{"formula": "NiAs-type BaO", "sg": "P63/mmc", "xc": "DFT-PBEsol", "unit-cell volume [Å³]": 79.44, "number of atoms in the cell": 4, "volume per atom [Å³]": 19.86}
{"formula": "BaNb2O6", "sg": "Pbam", "xc": "DFT-r2SCAN", "unit-cell volume [Å³]": 250.2, "number of atoms in the cell": 18}
{"formula": "wurtzite GaP", "sg": "P63mc", "xc": "DFT-r2SCAN", "unit-cell volume (4 atoms) [Å³]": 81.04}
{"formula": "Fe3RuZn2Ge2", "sg": "I4mm", "xc": "DFT-PBE", "unit-cell volume (16 atoms) [Å³]": 205.1, "volume per atom [Å³]": 12.82}
{"formula": "alpha-gallium(III) nitride", "xc": "PW91", "unit-cell volume [Å³]": 47.48, "number of formula units Z": 2}
{"formula": "rhombohedral sodium lanthanum oxide (NaLaO2)", "sg": "R3m", "xc": "DFT-PBEsol", "unit-cell volume (hexagonal axes) [Å³]": 201.1, "number of formula units Z": 3, "volume per atom [Å³]": 16.76}
{"formula": "NaSbSeTe", "sg": "R3m", "xc": "DFT-PBEsol", "unit-cell volume (hexagonal axes, Z = 3) [Å³]": 336.2}
{"formula": "tetragonal ZnSr2", "sg": "I4/mmm", "xc": "DFT-PBEsol", "unit-cell volume (Z = 2) [Å³]": 211.6, "volume per atom [Å³]": 35.27}
{"formula": "3R-WS2", "sg": "R3m", "xc": "PBE+D3(BJ)", "unit-cell volume (hexagonal axes) [Å³]": 156.3, "number of atoms in the cell": 9, "volume per atom [Å³]": 17.36}
{"formula": "MgPt2Al4", "sg": "R-3m", "xc": "DFT-PBEsol", "unit-cell volume (hexagonal axes) [Å³]": 334.3, "number of atoms in the cell": 21}
{"formula": "monoclinic VTaO5", "sg": "Pm", "xc": "PET-MAD-S 1.6 (machine-learned potential)", "unit-cell volume (7 atoms) [Å³]": 87.04}
{"formula": "hexagonal SiGe", "sg": "P63/mmc", "xc": "revPBE", "unit-cell volume [Å³]": 74.86, "number of formula units Z": 2}
{"formula": "tetragonal tin(II) selenide (SnSe)", "sg": "I4/mmm", "xc": "DFT (LDA)", "unit-cell volume [Å³]": 211.9, "number of atoms in the cell": 8}
{"formula": "monoclinic ordered Ba0.5Sr0.5TiO3", "sg": "Cm", "xc": "MACE-MPA-0 (machine-learned potential)", "unit-cell volume [Å³]": 258.0, "number of atoms in the cell": 20}
{"formula": "SrCaF4", "sg": "P4/mmm", "xc": "PET-OMAD-S (machine-learned potential)", "unit-cell volume (18 atoms) [Å³]": 262.3}
{"formula": "MgAu4Sn5", "sg": "Pmc21", "xc": "DFT-r2SCAN", "unit-cell volume (20 atoms) [Å³]": 469.8}
{"formula": "monoclinic Ag4SF3", "sg": "P2/c", "xc": "DFT-r2SCAN", "unit-cell volume [Å³]": 243.7, "number of formula units Z": 2}
{"formula": "hexagonal InZnSc", "sg": "P-62m", "xc": "DFT-r2SCAN", "unit-cell volume (Z = 3) [Å³]": 180.8, "volume per atom [Å³]": 20.09}
{"formula": "trigonal Ge3C", "sg": "P-3m1", "xc": "DFT-r2SCAN", "unit-cell volume (8 atoms) [Å³]": 140.2}
{"formula": "hexagonal barium molybdate(VI) (BaMoO4)", "sg": "P-6", "xc": "DFT-r2SCAN", "unit-cell volume (6 atoms) [Å³]": 122.2}
{"formula": "HfZrTiN3", "sg": "Imm2", "xc": "DFT-PBEsol", "unit-cell volume (Z = 2) [Å³]": 130.8}
{"formula": "cubic BiPd6Zr", "sg": "Fm-3m", "xc": "DFT-r2SCAN", "unit-cell volume (32 atoms) [Å³]": 530.6}
{"formula": "W15MoB16", "sg": "C2", "xc": "DFT-r2SCAN", "unit-cell volume [Å³]": 661.8, "number of formula units Z": 2, "volume per atom [Å³]": 10.34}
{"formula": "tetragonal AlGaAgNaO4", "sg": "I-4", "xc": "DFT-HSE06", "unit-cell volume [Å³]": 207.5, "number of atoms in the cell": 16, "volume per atom [Å³]": 12.97}